{"formula": "MgNi2Zn3", "sg": "P6/mmm, #191", "xc": "r²SCAN", "bare plasma frequency ωpl [eV]": 4.74, "Fermi-surface rms average of vF [×10⁵ m/s]": 4.73, "product of electrical resistivity ρ and carrier mean free path λ [×10⁻¹⁶ Ω m²]": 11.8, "lowest Drude plasma frequency [eV]": 3.89, "ħω_p (max) [eV]": 6.09, "figure of merit ρλ along the optimal transport axis [×10⁻¹⁶ Ω m²]": 8.61}
{"formula": "SrPtSi", "sg": "P213", "xc": "r²SCAN", "bare plasma frequency ωpl [eV]": 2.83, "Fermi-surface rms average of vF [×10⁵ m/s]": 6.41, "product of electrical resistivity ρ and carrier mean free path λ [×10⁻¹⁶ Ω m²]": 39.7}
{"formula": "NiPtCuIn", "sg": "F-43m, #216", "xc": "r²SCAN", "bare plasma frequency ωpl [eV]": 6.93, "Fermi-surface rms average of vF [×10⁵ m/s]": 7.64, "product of electrical resistivity ρ and carrier mean free path λ [×10⁻¹⁶ Ω m²]": 7.83}
{"formula": "Y2Ni4ZnGa3", "sg": "P-4m2, #115", "xc": "r²SCAN", "bare plasma frequency ωpl [eV]": 4.71, "Fermi-surface rms average of vF [×10⁵ m/s]": 4.76, "product of electrical resistivity ρ and carrier mean free path λ [×10⁻¹⁶ Ω m²]": 11.1, "lowest Drude plasma frequency [eV]": 3.93, "ħω_p (max) [eV]": 5.06, "figure of merit ρλ along the optimal transport axis [×10⁻¹⁶ Ω m²]": 9.29}
{"formula": "Y2MgAg3", "sg": "P-3m1, #164", "xc": "r²SCAN", "bare plasma frequency ωpl [eV]": 3.45, "Fermi-surface rms average of vF [×10⁵ m/s]": 4.02, "product of electrical resistivity ρ and carrier mean free path λ [×10⁻¹⁶ Ω m²]": 18.2, "lowest Drude plasma frequency [eV]": 3.38, "ħω_p (max) [eV]": 3.58, "figure of merit ρλ along the optimal transport axis [×10⁻¹⁶ Ω m²]": 17.3}
{"formula": "CsPdS", "sg": "C2/m", "xc": "r2SCAN+rVV10", "bare plasma frequency ωpl [eV]": 2.98, "Fermi-surface rms average of vF [×10⁵ m/s]": 6.74, "product of electrical resistivity ρ and carrier mean free path λ [×10⁻¹⁶ Ω m²]": 38.5, "lowest Drude plasma frequency [eV]": 0.17, "ħω_p (max) [eV]": 5.06, "figure of merit ρλ along the optimal transport axis [×10⁻¹⁶ Ω m²]": 13.5}
{"formula": "Ti2Fe2Co2InAl", "sg": "P-4m2, #115", "xc": "r²SCAN", "bare plasma frequency ωpl [eV]": 2.08, "Fermi-surface rms average of vF [×10⁵ m/s]": 2.65, "product of electrical resistivity ρ and carrier mean free path λ [×10⁻¹⁶ Ω m²]": 34.6, "lowest Drude plasma frequency [eV]": 1.25, "ħω_p (max) [eV]": 2.39, "figure of merit ρλ along the optimal transport axis [×10⁻¹⁶ Ω m²]": 26.8}
{"formula": "BaScAs", "sg": "P4/nmm", "xc": "r2SCAN+rVV10", "bare plasma frequency ωpl [eV]": 2.19, "Fermi-surface rms average of vF [×10⁵ m/s]": 2.88, "product of electrical resistivity ρ and carrier mean free path λ [×10⁻¹⁶ Ω m²]": 32.0, "lowest Drude plasma frequency [eV]": 1.87, "ħω_p (max) [eV]": 2.33, "figure of merit ρλ along the optimal transport axis [×10⁻¹⁶ Ω m²]": 27.8}
{"formula": "Nb6Mo5Ru", "sg": "Immm, #71", "xc": "r²SCAN", "bare plasma frequency ωpl [eV]": 6.23, "Fermi-surface rms average of vF [×10⁵ m/s]": 6.66, "product of electrical resistivity ρ and carrier mean free path λ [×10⁻¹⁶ Ω m²]": 8.95, "lowest Drude plasma frequency [eV]": 5.81, "ħω_p (max) [eV]": 6.68, "figure of merit ρλ along the optimal transport axis [×10⁻¹⁶ Ω m²]": 8.05}
{"formula": "CoPd5Se12", "sg": "C2/m, #12", "xc": "r2SCAN+rVV10", "bare plasma frequency ωpl [eV]": 2.06, "Fermi-surface rms average of vF [×10⁵ m/s]": 4.53, "product of electrical resistivity ρ and carrier mean free path λ [×10⁻¹⁶ Ω m²]": 54.8, "lowest Drude plasma frequency [eV]": 1.83, "ħω_p (max) [eV]": 2.16, "figure of merit ρλ along the optimal transport axis [×10⁻¹⁶ Ω m²]": 50.0}
{"formula": "IrAuB", "sg": "Fddd", "xc": "r²SCAN", "bare plasma frequency ωpl [eV]": 3.40, "Fermi-surface rms average of vF [×10⁵ m/s]": 5.78, "product of electrical resistivity ρ and carrier mean free path λ [×10⁻¹⁶ Ω m²]": 26.3, "lowest Drude plasma frequency [eV]": 2.84, "ħω_p (max) [eV]": 4.26, "figure of merit ρλ along the optimal transport axis [×10⁻¹⁶ Ω m²]": 18.2}
{"formula": "MgPd12Ga3", "sg": "P4/mmm, #123", "xc": "r²SCAN", "bare plasma frequency ωpl [eV]": 4.25, "Fermi-surface rms average of vF [×10⁵ m/s]": 3.46, "product of electrical resistivity ρ and carrier mean free path λ [×10⁻¹⁶ Ω m²]": 10.8, "lowest Drude plasma frequency [eV]": 3.70, "ħω_p (max) [eV]": 4.50, "figure of merit ρλ along the optimal transport axis [×10⁻¹⁶ Ω m²]": 9.87}
{"formula": "CrTa2SeS5", "sg": "Cm", "xc": "r2SCAN+rVV10", "bare plasma frequency ωpl [eV]": 1.54, "Fermi-surface rms average of vF [×10⁵ m/s]": 2.07, "product of electrical resistivity ρ and carrier mean free path λ [×10⁻¹⁶ Ω m²]": 45.7, "lowest Drude plasma frequency [eV]": 0.33, "ħω_p (max) [eV]": 1.89, "figure of merit ρλ along the optimal transport axis [×10⁻¹⁶ Ω m²]": 30.3}
{"formula": "La10Ge3P3", "sg": "P-62m, #189", "xc": "r²SCAN", "bare plasma frequency ωpl [eV]": 1.61, "Fermi-surface rms average of vF [×10⁵ m/s]": 1.64, "product of electrical resistivity ρ and carrier mean free path λ [×10⁻¹⁶ Ω m²]": 36.0, "lowest Drude plasma frequency [eV]": 1.54, "ħω_p (max) [eV]": 1.74, "figure of merit ρλ along the optimal transport axis [×10⁻¹⁶ Ω m²]": 32.5}
{"formula": "CaMg3Pt2", "sg": "C2/m, #12", "xc": "r²SCAN", "bare plasma frequency ωpl [eV]": 3.53, "Fermi-surface rms average of vF [×10⁵ m/s]": 5.04, "product of electrical resistivity ρ and carrier mean free path λ [×10⁻¹⁶ Ω m²]": 21.8, "lowest Drude plasma frequency [eV]": 3.25, "ħω_p (max) [eV]": 4.00, "figure of merit ρλ along the optimal transport axis [×10⁻¹⁶ Ω m²]": 17.9}
{"formula": "Sr3Ge2N2", "sg": "P2_1/m, #11", "xc": "r²SCAN", "bare plasma frequency ωpl [eV]": 2.29, "Fermi-surface rms average of vF [×10⁵ m/s]": 5.44, "product of electrical resistivity ρ and carrier mean free path λ [×10⁻¹⁶ Ω m²]": 50.9, "lowest Drude plasma frequency [eV]": 0.49, "ħω_p (max) [eV]": 3.89, "figure of merit ρλ along the optimal transport axis [×10⁻¹⁶ Ω m²]": 17.7}
{"formula": "LaMnCo2", "sg": "R-3m, #166", "xc": "r²SCAN", "bare plasma frequency ωpl [eV]": 2.92, "Fermi-surface rms average of vF [×10⁵ m/s]": 2.39, "product of electrical resistivity ρ and carrier mean free path λ [×10⁻¹⁶ Ω m²]": 16.6, "lowest Drude plasma frequency [eV]": 1.45, "ħω_p (max) [eV]": 3.43, "figure of merit ρλ along the optimal transport axis [×10⁻¹⁶ Ω m²]": 12.6}
{"formula": "SrCa2Pd6Pt3", "sg": "R-3m, #166", "xc": "r²SCAN", "bare plasma frequency ωpl [eV]": 3.03, "Fermi-surface rms average of vF [×10⁵ m/s]": 3.16, "product of electrical resistivity ρ and carrier mean free path λ [×10⁻¹⁶ Ω m²]": 19.2, "lowest Drude plasma frequency [eV]": 2.76, "ħω_p (max) [eV]": 3.15, "figure of merit ρλ along the optimal transport axis [×10⁻¹⁶ Ω m²]": 17.5}
{"formula": "Yb3Ni13B2", "sg": "P6/mmm", "xc": "r²SCAN", "bare plasma frequency ωpl [eV]": 2.87, "Fermi-surface rms average of vF [×10⁵ m/s]": 1.69, "lowest Drude plasma frequency [eV]": 2.75, "ħω_p (max) [eV]": 3.11}
{"formula": "Y2Ni3Al9", "sg": "C2/c, #15", "xc": "r²SCAN", "bare plasma frequency ωpl [eV]": 1.89, "Fermi-surface rms average of vF [×10⁵ m/s]": 2.20, "product of electrical resistivity ρ and carrier mean free path λ [×10⁻¹⁶ Ω m²]": 33.1, "lowest Drude plasma frequency [eV]": 1.73, "ħω_p (max) [eV]": 2.09, "figure of merit ρλ along the optimal transport axis [×10⁻¹⁶ Ω m²]": 28.0}
{"formula": "Y4PdAg2Ga", "sg": "R-3m", "xc": "r²SCAN", "bare plasma frequency ωpl [eV]": 4.16, "Fermi-surface rms average of vF [×10⁵ m/s]": 4.97, "product of electrical resistivity ρ and carrier mean free path λ [×10⁻¹⁶ Ω m²]": 14.7, "lowest Drude plasma frequency [eV]": 4.03, "ħω_p (max) [eV]": 4.22, "figure of merit ρλ along the optimal transport axis [×10⁻¹⁶ Ω m²]": 14.3}
{"formula": "PtRh3Te8", "sg": "C2/m, #12", "xc": "r2SCAN+rVV10", "bare plasma frequency ωpl [eV]": 4.52, "Fermi-surface rms average of vF [×10⁵ m/s]": 6.69, "product of electrical resistivity ρ and carrier mean free path λ [×10⁻¹⁶ Ω m²]": 17.4, "lowest Drude plasma frequency [eV]": 3.72, "ħω_p (max) [eV]": 4.95, "figure of merit ρλ along the optimal transport axis [×10⁻¹⁶ Ω m²]": 14.8}
{"formula": "Mg16HfAl12", "sg": "R3m", "xc": "r²SCAN", "bare plasma frequency ωpl [eV]": 3.39, "Fermi-surface rms average of vF [×10⁵ m/s]": 4.86, "product of electrical resistivity ρ and carrier mean free path λ [×10⁻¹⁶ Ω m²]": 23.4, "lowest Drude plasma frequency [eV]": 3.32, "ħω_p (max) [eV]": 3.43, "figure of merit ρλ along the optimal transport axis [×10⁻¹⁶ Ω m²]": 22.7}
{"formula": "ZnInSb", "sg": "Pnma, #62", "xc": "r2SCAN+rVV10", "bare plasma frequency ωpl [eV]": 1.36, "Fermi-surface rms average of vF [×10⁵ m/s]": 4.64, "product of electrical resistivity ρ and carrier mean free path λ [×10⁻¹⁶ Ω m²]": 135, "lowest Drude plasma frequency [eV]": 0.98, "ħω_p (max) [eV]": 1.70, "figure of merit ρλ along the optimal transport axis [×10⁻¹⁶ Ω m²]": 97.1}
{"formula": "pyrochlore Eu2Ru2O7", "xc": "r²SCAN", "bare plasma frequency ωpl [eV]": 0.97, "Fermi-surface rms average of vF [×10⁵ m/s]": 0.65, "product of electrical resistivity ρ and carrier mean free path λ [×10⁻¹⁶ Ω m²]": 41.4, "spin polarisation of the current [%]": 24}
{"formula": "Ta4Nb2Ge3C3", "sg": "C2/c", "xc": "r²SCAN", "bare plasma frequency ωpl [eV]": 4.45, "Fermi-surface rms average of vF [×10⁵ m/s]": 5.93, "product of electrical resistivity ρ and carrier mean free path λ [×10⁻¹⁶ Ω m²]": 15.7, "lowest Drude plasma frequency [eV]": 4.36, "ħω_p (max) [eV]": 4.61, "figure of merit ρλ along the optimal transport axis [×10⁻¹⁶ Ω m²]": 14.7}
{"formula": "MoPd3Cu2", "sg": "P4/mmm", "xc": "r²SCAN", "bare plasma frequency ωpl [eV]": 5.54, "Fermi-surface rms average of vF [×10⁵ m/s]": 5.07, "product of electrical resistivity ρ and carrier mean free path λ [×10⁻¹⁶ Ω m²]": 9.29, "lowest Drude plasma frequency [eV]": 5.05, "ħω_p (max) [eV]": 5.77, "figure of merit ρλ along the optimal transport axis [×10⁻¹⁶ Ω m²]": 8.67}
{"formula": "Ca2Pt3Ga4Ge", "sg": "P-4m2, #115", "xc": "r²SCAN", "bare plasma frequency ωpl [eV]": 5.10, "Fermi-surface rms average of vF [×10⁵ m/s]": 6.72, "product of electrical resistivity ρ and carrier mean free path λ [×10⁻¹⁶ Ω m²]": 13.1, "lowest Drude plasma frequency [eV]": 2.94, "ħω_p (max) [eV]": 5.89, "figure of merit ρλ along the optimal transport axis [×10⁻¹⁶ Ω m²]": 9.76}
{"formula": "YAgGa5", "sg": "P4/mmm, #123", "xc": "r²SCAN", "bare plasma frequency ωpl [eV]": 6.35, "Fermi-surface rms average of vF [×10⁵ m/s]": 9.17, "product of electrical resistivity ρ and carrier mean free path λ [×10⁻¹⁶ Ω m²]": 12.0, "lowest Drude plasma frequency [eV]": 5.16, "ħω_p (max) [eV]": 6.87, "figure of merit ρλ along the optimal transport axis [×10⁻¹⁶ Ω m²]": 10.5}
{"formula": "Sc8P3S4", "sg": "C2/m, #12", "xc": "r²SCAN", "bare plasma frequency ωpl [eV]": 2.99, "Fermi-surface rms average of vF [×10⁵ m/s]": 4.02, "product of electrical resistivity ρ and carrier mean free path λ [×10⁻¹⁶ Ω m²]": 24.6, "lowest Drude plasma frequency [eV]": 2.83, "ħω_p (max) [eV]": 3.19, "figure of merit ρλ along the optimal transport axis [×10⁻¹⁶ Ω m²]": 22.2}
{"formula": "Y4BiSe3", "sg": "Cmmm, #65", "xc": "r2SCAN+rVV10", "bare plasma frequency ωpl [eV]": 3.56, "Fermi-surface rms average of vF [×10⁵ m/s]": 5.51, "product of electrical resistivity ρ and carrier mean free path λ [×10⁻¹⁶ Ω m²]": 22.5, "lowest Drude plasma frequency [eV]": 3.23, "ħω_p (max) [eV]": 3.77, "figure of merit ρλ along the optimal transport axis [×10⁻¹⁶ Ω m²]": 19.7}
{"formula": "Sr2HfPt4Ga3", "sg": "P-4m2, #115", "xc": "r²SCAN", "bare plasma frequency ωpl [eV]": 3.22, "Fermi-surface rms average of vF [×10⁵ m/s]": 3.40, "product of electrical resistivity ρ and carrier mean free path λ [×10⁻¹⁶ Ω m²]": 17.9, "lowest Drude plasma frequency [eV]": 1.52, "ħω_p (max) [eV]": 3.80, "figure of merit ρλ along the optimal transport axis [×10⁻¹⁶ Ω m²]": 12.8}